Calculated properties

TaMnCo2 [P3m1, trigonal]
functional: r2SCAN meta-GGA
cell volume V (12 atoms): 154.1 Å³
volume per atom: 12.84 Å³

Li2FeRh3O8 [R-3m, rhombohedral]
functional: r2SCAN+U
unit cell volume (hexagonal axes): 454.9 Å³
number of atoms in the cell: 42

Sr2GeO4 [P2_1/c, monoclinic]
functional: HSE06 hybrid DFT
unit cell volume: 419.4 Å³
number of formula units Z: 4

LiAgTa2O6 [R32, rhombohedral]
functional: r2SCAN meta-GGA
unit cell volume (hexagonal axes): 344.3 Å³
number of formula units Z: 3
volume per atom: 11.48 Å³

Ta4GaC2As [P-6m2]
functional: r2SCAN meta-GGA
cell volume V (Z = 1): 113.7 Å³

CdZnP2S6 [C2, monoclinic]
functional: rev-vdW-DF2
volume of the conventional unit cell: 421.4 Å³
number of formula units Z: 2

HfFeAl5 [P4/mmm, tetragonal]
functional: r2SCAN meta-GGA
unit cell volume (Z = 1): 111.9 Å³
volume per atom: 15.99 Å³

rock-salt AgCl [Fm-3m, cubic]
functional: PET-MAD-S 1.6 (machine-learned potential)
cell volume V (8 atoms): 171.6 Å³

BaTiO2S [Pm, monoclinic]
functional: DFT (PBE)
cell volume V: 93.07 Å³
number of formula units Z: 1

α-MoTe2
functional: r2SCAN+rVV10
unit cell volume (Z = 2): 154.1 Å³

IrAuIn4 [P4/mmm, tetragonal]
functional: r2SCAN meta-GGA
cell volume V: 134.3 Å³
number of formula units Z: 1

WMo2S4Se2 [P3m1, trigonal]
functional: GFN1-xTB (tight binding)
remark: doubtful: it relaxed to a cell whose proportions differ from the given one's by over 8%
conventional cell volume (9 atoms): 161.2 Å³